First-principles data

## Sr19In13 (P4/m), (001) surface
RPBE results
DFT-RPBE adsorption energy E$_{ads}$ of N: -0.50 eV

## HoNi4In (P6_3mc), (10-10) slab
RPBE results
DFT-RPBE adsorption energy E$_{ads}$ of N: -0.20 eV

## Sc8As4Se3 (C2/m)
RPBE results
DFT-RPBE adsorption energy E$_{ads}$ of N: -2.24 eV

## La$_4$Sb$_2$Te (I$\bar{4}$2d), (001) facet
RPBE results
DFT-RPBE adsorption energy E$_{ads}$ of N: -2.32 eV

## HfZr$_2$O (Pnna)
RPBE results
remark: −2.90 eV on another face
DFT-RPBE adsorption energy E$_{ads}$ of N: -3.35 eV

## PrNi2Ga3 (Cmcm), (100) surface
RPBE results
DFT-RPBE adsorption energy E$_{ads}$ of N: -0.99 eV